Simulation summary

Calculations on FeTiSi in Amm2, #38 with r2SCAN meta-GGA yield an interband ε2 averaged over 800–2500 nm of 34.

With r2SCAN meta-GGA, we obtain for ZnAu5Y6 in Cmmm, #65 a formation energy per atom of -0.83 eV/atom.

Calculations on Ba3SbO in Pm-3m, #221 with Eliashberg theory (on r2SCAN's linear response, with PBEsol's spin-orbit correction) yield a Sommerfeld coefficient γ (r2SCAN, SOC-corrected where applicable) of 9.18 mJ/(mol K²), a Tc (anisotropic Eliashberg, r2SCAN, any SOC correction included) of 0.3 K, an electron-phonon coupling parameter λel-ph of 0.42, an isotropic Eliashberg Tc of 0.3 K, a r2SCAN London penetration depth λL in the clean limit, including any SOC correction of 69 nm and a ξ_clean (r²SCAN, incl. spin-orbit coupling correction, if any) of 1852 nm.

Experimentally, unstrained BeO (bromellite, P63mc) has a highest zone-centre phonon of 1097 cm⁻¹ (Raman). With r2SCAN+D3(BJ), we obtain for BeO in P42/mnm, #136 ((110)-plane biaxial strain: +4.5%, cell clamped out of plane) (remark: without LO-TO splitting) a highest-frequency Γ mode without LO–TO splitting of 929 1/cm.

Calculations on Li2CaTa2O7 in I4/mmm with r2SCAN meta-GGA yield an energy offset between the first and second valence bands of 0.00 eV.

Calculations on Pt5Mn2Ge in Pbam, #55 with r2SCAN meta-GGA yield an average volume per atom of 14.9 Å3/atom.

With HSE06 + SOC, we obtain for hole-type charge carriers in MgBa3Ge2 in Ibam, #72 a Seebeck coefficient at 900 K and a carrier concentration of 1e+18 cm⁻³ of -117 μV K⁻¹, a Seebeck coefficient at 900 K and a carrier concentration of 1e+19 cm⁻³ of 100 μV K⁻¹, a Seebeck coefficient at 900 K and a carrier concentration of 1e+20 cm⁻³ of 318 μV K⁻¹ and a Seebeck coefficient at 900 K and a carrier concentration of 1e+21 cm⁻³ of 139 μV K⁻¹.

Calculations on Lu2O4 in P21/c, #14 with HSE06 hybrid DFT yield a computed min. direct gap of 6.11 eV.

Calculations on Fe2Sr2LiN3 in C2/c, #15 with r2SCAN meta-GGA yield an average phonon frequency of the Li atoms of 397 1/cm, an average phonon frequency of the Sr atoms of 133 1/cm, an average phonon frequency of the Fe atoms of 245 1/cm and an average phonon frequency of the N atoms of 440 1/cm.

Calculations on Pm-3n Nb3Pt(111) on P-3m1 CaMg2As2(0001) with r2SCAN+rVV10 yield a closest atomic contact across the interface of 2.70 Å and an interface dipole of 0.91 eV.

With MACE-MPA-0 (machine-learned potential), we obtain for IrCaNaH6 in P4/nmm, #129 an average volume per atom of 10.7 Å3/atom.

With HSE06+D3, we obtain for Ga5Al3Se7S in P3m1 (at 2 GPa) a volume change of -6.712 %.

With r2SCAN with HSE06 band edges, we obtain for a nitrogen dopant on an oxygen site in AlYO3 in Pnma, #62 (8d site (0.21, 0.54, 0.71), growth conditions most favorable to the defect) (remark: further charges may be stable) a formation energy E_f of the defect with charge +3 for a Fermi level at the top of the valence band of -1.87 eV, a formation energy E_f of the defect with charge 0 for a Fermi level at the top of the valence band of 2.33 eV and a formation energy E_f of the defect with charge -1 for a Fermi level at the top of the valence band of 4.83 eV.

Calculations on a native indium interstitial in In2Ba3O6 in I4/mmm, #139 with r2SCAN with HSE06 band edges (remark: further charges may be stable) yield a (3+/2+) charge transition level above the VBM of 2.00 eV, a (3+/2+) charge transition level below the CBM of 0.09 eV, a (2+/+) charge transition level above the VBM of 2.05 eV, a (2+/+) charge transition level below the CBM of 0.04 eV, a (+/0) charge transition level above the VBM of 2.09 eV and a (+/0) charge transition level below the CBM of 0.01 eV.

Calculations on SrAgIn2 in R-3m with r2SCAN meta-GGA yield a λ_dip (reflectance) of 530 nm and a R at the reflectance dip of 39 %.

With r2SCAN+rVV10, we obtain for the 119Sn Mössbauer spectrum of Cs6SnCl8 in R-3 a Sn IS vs. CaSnO3 or SnO2 of 4.35 mm/s, a QS(Sn) of -0.08 mm/s, a principal component of the electric field gradient at the tin site of 1.01 ×10²¹ V/m² and an asymmetry parameter of the electric field gradient at Sn of 0.00.

With r2SCAN+rVV10, we obtain for non-crystalline SnO2-In2O3-HfO2-Ga2O3 (molar ratio 56.8:16.7:19.8:6.8) (remark: a learned potential made the glass) a minimum thermal conductivity κ_min at room temperature from the Cahill model of 0.93 W m-1 K-1, a Cahill minimum lattice thermal conductivity κ_min at high temperature of 1.0 W m-1 K-1, a longitudinal sound speed cL of 5.01 km s⁻¹ and a transverse sound velocity vt of 2.60 km s⁻¹.

With DFT-LDA, we obtain for AgH2OCl in Pmma, #51 a formation energy per atom of -0.97 eV/atom.

With HSE06 hybrid DFT, we obtain for Ge2Sb4Se3Te5 in R3m, #160 (remark: doubtful: it includes the strain energy of another functional's geometry) a formation energy per atom of -0.10 eV/atom.

With r2SCAN meta-GGA, we obtain for layered perovskite RuSr2O4 in I4/mmm, #139 a spectral width of the indefinite-permittivity range of 0.96 eV and an interband ε2 averaged over 800–2500 nm of 0.11.

With r2SCAN meta-GGA, we obtain for LaP2 in Cc, #9 an average ħω_LO of 29 meV.

Calculations on Y2O2Se in I4/mmm, #139 with r2SCAN meta-GGA yield a r2SCAN band gap before spin-orbit correction of 2.62 eV.

Calculations on HgNdCsSe3 in Cmcm, #63 (at a temperature of 300 K) with r2SCAN+rVV10 yield a κ-weighted median phonon group velocity for transport along the most conductive direction of 1.2 km s⁻¹ and a median τph (heat carriers, highest-κ direction) of 7.8 ps.

Calculations on monolayer MoSe2 on In(101) with r2SCAN+rVV10 with HSE06 band edges (remark: this method failed a lab check: a barrier's change between two contacts, against spectra) yield a Schottky barrier to the conduction band of 0.356 eV and a Schottky barrier to the valence band of 1.45 eV.